Task: estimate the HSEsol result for tetragonal Mg2BaP2 in I4/mmm.
Answer: E_f -1.0 eV per atom

Task: estimate the r²SCAN result for monoclinic LaK3F7 in Cm.
Answer: calculated energy gap Eg in the insulating spin channel 7.25 eV

Q: What does vdW-DF-cx give for 3R beta-CuCNS in R3m?
A: The E_f is 0.2 eV per atom.

Q: What does r²SCAN+rVV10 give for hexagonal magnesium selenide in P63/m (temperature: 300 K)?
A: The lattice component of thermal conductivity (κl) is 4.1 W/(m K), the lattice thermal conductivity without isotope scattering is 4.2 W/(m K), the lattice thermal conductivity at a grain size of 100 nm is 2.5 W/(m K), the lattice thermal diffusivity is 3.4 mm²/s, the volumetric heat capacity at constant volume is 1.21 MJ/(m³ K) and the heat-capacity-weighted mean anharmonic linewidth relative to frequency (%) is 1.3.

Task: estimate the r²SCAN+rVV10 result for the orthorhombic Bi2BaSe4(130) surface in Cmcm (BaSe-terminated, with 2 Se beneath).
Answer: half the trace of the surface stress tensor (tensile positive) 0.1 N/m

Q: What does r²SCAN give for trigonal VTi2LiS4 in P-3m1?
A: The incompressibility is 73 GPa.

Q: What does r²SCAN+rVV10 with HSE06 band edges give for columbite MgNb2O6(100)/α-SnWO4(010)?
A: The valence band offset ΔEv (positive if lower in SnWO4) is -2.25 eV and the conduction band offset ΔEc (positive if lower in SnWO4) is 1.15 eV.

Q: What does r²SCAN give for orthorhombic CoHfB4 in Pbam?
A: The shear modulus is 186 GPa, the Young modulus is 453 GPa, the Poisson coefficient is 0.22, the crystal density is 9.08 g/cc, the inverse volume compressibility is 269 GPa and the elastic anisotropy (universal index) is 0.19.

Task: estimate the r²SCAN result for ZrPd4Al3 in R-3m.
Answer: reflectance at 450 nm 42 %, reflectance at 550 nm 48 %, reflectance at 633 nm 52 % and reflectance at 650 nm 54 %

Q: What does r²SCAN give for orthorhombic zinc orthostannate in Cmmm?
A: The maximum polar LO phonon wavenumber is 733 cm⁻¹.

Q: What does r²SCAN give for Zr4InC2Bi in P-6m2?
A: The unscreened plasma frequency is 4.11 eV, the √⟨v_F²⟩ is 6.61 ×10⁵ m/s, the resistivity–mean free path product (ρλ) is 19.5 ×10⁻¹⁶ Ω m², the minimum plasma frequency is 1.72 eV, the largest principal value of ωp is 4.89 eV and the ρ0λ along the best axis is 14.0 ×10⁻¹⁶ Ω m².

Task: estimate the r²SCAN shifted to the HSE06 gap result for triclinic Zr6Li6HCl18 in P1.
Answer: calculated optical absorption onset relative to Eg 0.03 eV, optical absorption edge at 10 μm⁻¹ (direct transitions only) 1.88 eV, α_dir(589 nm) 0.24 per μm and ideal solar cell efficiency for a 0.5 μm thick absorber with direct absorption only 14.4 %